CaLaFeWO6 in P1
functional: r²SCAN+U+rVV10
unit cell volume: 247.2 Å³
number of formula units Z: 2
volume per atom: 12.36 Å³

MgCeNi2P2 in P-3m1
functional: N12
remark: doubtful: it relaxed to a cell whose proportions differ from the given one's by over 8%
unit cell volume (Z = 1): 87.32 Å³

quartz (SiO2) in P3221
functional: RPBE
conventional cell volume (9 atoms): 125.9 Å³

Ta3NbAs4Se4 in Pm
functional: r²SCAN+rVV10
unit cell volume: 229.7 Å³
number of atoms in the cell: 12

AlSiCN in Pca21
functional: r2SCAN meta-GGA
cell volume: 166.2 Å³
number of formula units Z: 4

Sr4Ir6O19 in I23
functional: r2SCAN meta-GGA
unit-cell volume (Z = 2): 797.5 Å³

Zn4SiGe3As8 in C2
functional: r2SCAN meta-GGA
cell volume: 717.5 Å³
number of formula units Z: 2
volume per atom: 22.42 Å³

BeSiN2 in Pmc21
functional: r2SCAN meta-GGA
volume of the conventional unit cell (Z = 2): 66.40 Å³

SrMgSnSe4 in Fdd2
functional: DFT (PBE)
cell volume: 6680 Å³
number of formula units Z: 32
volume per atom: 29.82 Å³

Ga2S2Se in Imm2
functional: DFT-LDA
volume of the unit cell: 215.3 Å³
number of atoms in the cell: 10

Rh3Ni4 in C2/m
functional: r2SCAN meta-GGA
conventional cell volume: 167.4 Å³
number of formula units Z: 2

InSn2Sb in R3m
functional: HSE06 hybrid DFT
cell volume V (hexagonal axes, 12 atoms): 347.3 Å³

TiSb in P213
functional: r2SCAN meta-GGA
volume of the unit cell (8 atoms): 157.1 Å³
volume per atom: 19.64 Å³

AlAsO4 in Cmcm
functional: SevenNet-l3i5 (machine-learned potential)
cell volume V (Z = 4): 262.2 Å³

Sr2Cu2O5 in Pbam
functional: r2SCAN meta-GGA
cell volume (Z = 2): 220.7 Å³

CoSi in Fm-3m
functional: DFT (PBE)
volume of the unit cell: 102.2 Å³
number of formula units Z: 4